{"compound": "Al2As2Cs2Ni5O14", "space_group": "No. 2", "method": "r²SCAN+U+rVV10", "remark": "the magnetic order is undecided", "total magnetic moment per atom [μB/atom]": 0.1}
{"compound": "Co2Ga3Tm", "space_group": "No. 63", "method": "r2SCAN", "remark": "4f moments left out", "total magnetic moment per atom [μB/atom]": 0.0}
{"compound": "BaCaS4SeSnSr2", "space_group": "No. 31", "method": "r²SCAN+rVV10", "total magnetic moment per atom [μB/atom]": 0.0}
{"compound": "Br6Cs2NaZr", "space_group": "No. 225", "method": "r²SCAN+rVV10", "total magnetic moment per atom [μB/atom]": 0.0}
{"compound": "IrO6Sr2Zr", "space_group": "No. 12", "method": "PBEsol", "total magnetic moment per atom [μB/atom]": 0.1}
{"compound": "VCrC", "space_group": "Fdd2", "method": "r2SCAN", "total magnetic moment per atom [μB/atom]": 0.0}
{"compound": "AlCo2W3", "space_group": "No. 227", "method": "r2SCAN", "total magnetic moment per atom [μB/atom]": 0.6}
{"compound": "NaO2Ta", "space_group": "No. 160", "method": "r2SCAN", "total magnetic moment per atom [μB/atom]": 0.0}
{"compound": "Ta7Mo2Ga3", "space_group": "P42/mmc", "method": "r2SCAN", "total magnetic moment per atom [μB/atom]": 0.0}
{"compound": "KMoO6Os", "space_group": "No. 162", "method": "r2SCAN", "remark": "doubtful", "total magnetic moment per atom [μB/atom]": 0.1}
{"compound": "CsCl-type LuZn", "method": "r2SCAN", "total magnetic moment per atom [μB/atom]": 0.0}
{"compound": "O4PoTi", "space_group": "No. 52", "method": "r²SCANh", "total magnetic moment per atom [μB/atom]": 0.0}